Calculated properties

| Compound | Symmetry | Method | Result |
|---|---|---|---|
| Hg₃Cd₂ZnS₃Te₃ | Cm, #8 | DFT-r2SCAN | conventional cell volume (24 atoms) 703.3 Å³ |
| Sc2BeB2C | P-6m2 | DFT-r2SCAN | cell volume (6 atoms) 60.60 Å³ |
| Be₂MgSb₂ | P-3m1, #164 | PET-OMat-S (machine-learned potential) | cell volume V 102.2 Å³; number of atoms in the cell 5; volume per atom 20.45 Å³ |
| Zn₂V₂C | R-3m, #166 | optB86b-vdW | unit cell volume (hexagonal axes) 186.9 Å³; number of formula units Z 3 |
| InSm₄Se₂ | Cmcm, #63 | r2SCAN+rVV10 | volume of the unit cell (Z = 4) 801.1 Å³ |
| WNbS2Se2 | R3m | DFT (LDA) | volume of the conventional unit cell (hexagonal axes) 335.7 Å³; number of atoms in the cell 18 |
| C₂H₃N₅O₂ | P2₁/c, #14 | r2SCAN+rVV10 | unit cell volume 476.2 Å³; number of formula units Z 4; volume per atom 9.920 Å³ |
| W₂SSe₃ | P-3m1, #164 | PET-OMAD-S+D3(BJ) (machine-learned potential) | unit-cell volume 219.0 Å³; number of atoms in the cell 12 |
| GaCuTa | Cmcm, #63 | DFT-PBE | unit-cell volume (24 atoms) 349.4 Å³; volume per atom 14.56 Å³ |
| InNb₂Hf₂ | I4/mmm, #139 | optB86b-vdW | cell volume V (Z = 2) 200.7 Å³ |
| Ru₂BaSiP | I4mm, #107 | PET-OMAD-S (machine-learned potential) | volume of the unit cell (Z = 2) 194.8 Å³; volume per atom 19.48 Å³ |
| baddeleyite-type TiO2 | P21/c | HSE06+D3 | unit cell volume 111.8 Å³; number of atoms in the cell 12; volume per atom 9.320 Å³ |